Calculated properties

r²SCAN+rVV10 predicts that PbCrO4 in P21/c has a shear modulus of 19 GPa and a Young's modulus of 49 GPa.
SevenNet-0 (machine-learned potential) gives KFe2IO6 in No. 146 a lowest optical phonon at the zone centre (negative if imaginary) of 101.3 cm⁻¹.
r2SCAN predicts that AuAlCr4S8 in No. 216 has a quadrupole coupling size (Cr) of 2.01 MHz and a highest NQR line (Cr) of 1.03 MHz.
r²SCAN+rVV10 shifted to the HSE06 gap gives KNa2BiCl6 in No. 146 a refractive index at 589 nm (across c) of 1.83 and a refractive index at 589 nm (along c) of 1.81.
r²SCAN+rVV10 predicts that RbNa2PSe4 in P-421c has an energy of formation of -0.96 eV/atom.
r2SCAN predicts that KAg3Mg4F12 in Im-3 has a bulk modulus of 91 GPa.
r2SCAN predicts that Mg4InBi in P4/mmm has an interband ε2 (3 eV) of 28 and an interband ε2 (5 eV) of 4.1.
r2SCAN gives Hf3Zr3GeSb2 in No. 189 a reflectance (450 nm) of 37 %, a reflectance (550 nm) of 58 %, a reflectance (633 nm) of 62 % and a reflectance (650 nm) of 61 %.
HSE06 predicts that UAl2 in No. 227 (ε_[001] = +2.4%, uniaxial) (remark: doubtful) has a volume of 19.7 Å³/atom.
r2SCAN gives PbWO4-III a mean Bader basin volume (Pb) of 21.3 Å³, a mean Bader basin volume (W) of 9.1 Å³ and a mean Bader basin volume (O) of 13.5 Å³.
r²SCAN+rVV10 gives La4BiNS2 in No. 63 a permittivity at 633 nm (ε1) of 6.5 and a permittivity at 633 nm (ε2) of 5.2.
r2SCAN predicts that Sc4PdAg in F-43m has a plasma frequency of 1.49 eV, a rms Fermi velocity of 1.31 ×10⁵ m/s and a resistivity times mean free path of 33.5 ×10⁻¹⁶ Ω m².